Calculated properties

We ran PET-OMAD-S (machine-learned potential) on PbSeTeZn [R3m] and found that its unit cell volume (hexagonal axes, 12 atoms) is 302.3 Å³ and its volume per atom is 25.19 Å³.

When In4TeSe2S [P3m1] is calculated with PBE+D3(BJ), the unit cell volume is 239.4 Å³, the number of formula units Z is 1 and the volume per atom is 29.92 Å³.

When As₂Sr₃ [Immm] is calculated with DFT-r2SCAN, the unit cell volume (10 atoms) is 404.5 Å³.

When CrI₆O₁₈Rb₂ [P-1] is calculated with PBE+U, the unit cell volume is 458.7 Å³ and the number of formula units Z is 1.

We ran r²SCAN+D3(BJ)-ATM on TiMoAl2 [Imm2] and found that its unit cell volume (Z = 2) is 122.8 Å³.

When AgCuF₆Na [P4₂nm] is calculated with r²SCAN+U, the unit cell volume (Z = 2) is 230.4 Å³ and the volume per atom is 12.80 Å³.

When Cs₂LiNi₃RhTe₆ [R-3m] is calculated with r²SCAN+rVV10, the unit cell volume (hexagonal axes, Z = 3) is 1072 Å³.

We ran MACE-MPA-0 (machine-learned potential) on Pb2ScBiO6 [R-3] and found that its unit cell volume (hexagonal axes, 30 atoms) is 439.4 Å³ and its volume per atom is 14.65 Å³.

We ran PBE+SOC on PdSiTi [F-43m] and found that its unit cell volume is 202.7 Å³, its number of formula units Z is 4 and its volume per atom is 16.90 Å³.

When C₅GeSi₄ [R3m] is calculated with DFT-PBE, the unit cell volume (hexagonal axes) is 324.8 Å³ and the number of formula units Z is 3.

We ran DFT-PBEsol on AgAsCa [I4₁md] and found that its unit cell volume is 272.8 Å³ and its number of formula units Z is 4.

We ran DFT-r2SCAN on B1 AsY and found that its unit cell volume is 197.7 Å³ and its number of atoms in the cell is 8.

We ran DFT-HSE06 on In2Ga3P3As2 [R3m] and found that its unit cell volume (hexagonal axes, 30 atoms) is 705.3 Å³ and its volume per atom is 23.51 Å³.

We ran DFT-PBEsol on NbSe₅Ta [I4mm] and found that its unit cell volume (14 atoms) is 544.7 Å³.

When double perovskite Ca₂O₆ScTa is calculated with r²SCANh, the unit cell volume (20 atoms) is 242.6 Å³ and the volume per atom is 12.13 Å³.

We ran DFT-PBEsol on zircon-type O₄PSc [I4₁/amd] and found that its unit cell volume is 251.7 Å³ and its number of formula units Z is 4.

We ran DFT-r2SCAN on PrTl₃ [Pm-3m] and found that its unit cell volume (Z = 1) is 111.8 Å³ and its volume per atom is 27.96 Å³.

When Ag₂PdY₃ [P-3m1] is calculated with r²SCAN+SOC, the unit cell volume is 137.7 Å³ and the number of formula units Z is 1.

When Ni₅Pd [R32] is calculated with DFT-HSE06, the unit cell volume (hexagonal axes, Z = 3) is 221.8 Å³ and the volume per atom is 12.32 Å³.

When CrSi₃ [P2₁/m] is calculated with DFT-r2SCAN, the unit cell volume (80 atoms) is 1118 Å³ and the volume per atom is 13.98 Å³.

When Hf₂OZr₂ [P-3m1] is calculated with mBEEF, the unit cell volume is 91.84 Å³, the number of formula units Z is 1 and the volume per atom is 18.37 Å³.

When Mo₄TaW₄ [I4/mmm] is calculated with EAM (force field), the unit cell volume (18 atoms) is 288.5 Å³ and the volume per atom is 16.03 Å³.

We ran DFT-r2SCAN on BaGe₂P₂ [P4₂mc] and found that its unit cell volume (20 atoms) is 501.0 Å³ and its volume per atom is 25.05 Å³.

We ran CHGNet 0.3.0 (machine-learned potential) on rock-salt LaTe [Fm-3m] and found that its unit cell volume (8 atoms) is 273.2 Å³.

When ZrMn2Pd9 [P4/mmm] is calculated with PET-OMat-S (machine-learned potential), the unit cell volume is 186.1 Å³ and the number of atoms in the cell is 12.

We ran MACE-MPA-0+D3(BJ) (machine-learned potential) on K2PbSn2Se4 [C2/m] and found that its unit cell volume (Z = 2) is 542.1 Å³ and its volume per atom is 30.12 Å³.

We ran PET-MAD-S 1.6 (machine-learned potential) on In2Al2As3P [Pm] and found that its unit cell volume is 198.4 Å³ and its number of atoms in the cell is 8.

When Hf₄LaZn₈ [P4/mmm] is calculated with DFT-r2SCAN, the unit cell volume (Z = 1) is 238.6 Å³.

We ran N12 on BiInTi₆ [Pm-3] and found that its unit cell volume is 142.0 Å³ and its number of formula units Z is 1.

We ran rVV10 on SnMoTe4 [P-6m2] and found that its unit cell volume (Z = 1) is 177.5 Å³.

When HfNb₂Sn [P2₁/m] is calculated with PET-OMAD-S (machine-learned potential) (remark: doubtful), the unit cell volume (8 atoms) is 157.3 Å³.

When In₆O₁₂SSr₄ [I-43m] is calculated with SCAN+rVV10, the unit cell volume (Z = 2) is 1018 Å³ and the volume per atom is 22.12 Å³.